Computed values

Ba$_{3}$Si$_{2}$B$_{6}$O$_{16}$ (space group No. 2) | r2SCAN | electron Fröhlich parameter α$_{e}$ 2.96 | electron polaron binding energy E$_{p}$ 179 meV | polaron-renormalized electron effective mass 1.1 m0 | average LO phonon energy 58 meV
Rb$_{3}$TaO$_{8}$ (space group No. 121) | r2SCAN | electron Fröhlich parameter α$_{e}$ 7.53 | α$_{h}$ 15.8 | average LO phonon energy 24 meV
LiHC$_{2}$O$_{2}$ (space group No. 2) | r2SCAN | electron Fröhlich parameter α$_{e}$ 4.15 | electron polaron binding energy E$_{p}$ 327 meV | α$_{h}$ 5.22 | binding energy of the hole polaron 401 meV | average LO phonon energy 73 meV
CaY2O4 (space group Fd-3m) | r2SCAN | electron Fröhlich parameter α$_{e}$ 2.48 | electron polaron binding energy E$_{p}$ 180 meV | polaron-renormalized electron effective mass 1.2 m0 | α$_{h}$ 4.26 | binding energy of the hole polaron 318 meV | hole-polaron mass m$_{pol}$ 6.2 m0
MoO3 (space group Cmcm) | r2SCAN | electron Fröhlich parameter α$_{e}$ 1.91 | electron polaron binding energy E$_{p}$ 147 meV | average LO phonon energy 77 meV
Tl$_{6}$SeI$_{4}$ (space group No. 128) | r2SCAN+rVV10 and r2SCAN | electron Fröhlich parameter α$_{e}$ 1.47 | electron polaron binding energy E$_{p}$ 20 meV | polaron-renormalized electron effective mass 0.31 m0 | α$_{h}$ 1.76 | binding energy of the hole polaron 24 meV | hole-polaron mass m$_{pol}$ 0.47 m0
Mg$_{11}$Ba$_{6}$F$_{34}$ (space group No. 2) | r2SCAN | electron Fröhlich parameter α$_{e}$ 4.59 | electron polaron binding energy E$_{p}$ 210 meV | polaron-renormalized electron effective mass 1.7 m0 | α$_{h}$ 52.9 | average LO phonon energy 43 meV
BiIrZr (space group No. 216) | r2SCAN | electron Fröhlich parameter α$_{e}$ 0.097 | electron polaron binding energy E$_{p}$ 2.3 meV | polaron-renormalized electron effective mass 0.086 m0 | α$_{h}$ 0.242 | binding energy of the hole polaron 5.8 meV | hole-polaron mass m$_{pol}$ 0.60 m0
BaCaMgBi2 (space group Cmc21) | r2SCAN+rVV10 and r2SCAN | electron Fröhlich parameter α$_{e}$ 0.673 | electron polaron binding energy E$_{p}$ 11 meV | polaron-renormalized electron effective mass 0.33 m0 | α$_{h}$ 0.553 | binding energy of the hole polaron 9.4 meV | hole-polaron mass m$_{pol}$ 0.22 m0
baryte (BaSO$_{4}$) | r2SCAN | electron Fröhlich parameter α$_{e}$ 4.11 | electron polaron binding energy E$_{p}$ 151 meV | polaron-renormalized electron effective mass 1.3 m0 | average LO phonon energy 35 meV
Zn$_{2}$SeS (space group No. 160) | r2SCAN | electron Fröhlich parameter α$_{e}$ 0.466 | electron polaron binding energy E$_{p}$ 17 meV | polaron-renormalized electron effective mass 0.18 m0 | α$_{h}$ 0.902 | binding energy of the hole polaron 33 meV | hole-polaron mass m$_{pol}$ 0.70 m0
C$_{3}$H$_{3}$KO$_{3}$ (space group No. 14) | r2SCAN+rVV10 and r2SCAN | electron Fröhlich parameter α$_{e}$ 10.6 | average LO phonon energy 30 meV